Computed values

* AgIn5Sn [C2/c]: DFT-r2SCAN electronic density of states at the Fermi level N(EF) 0.40 per eV per atom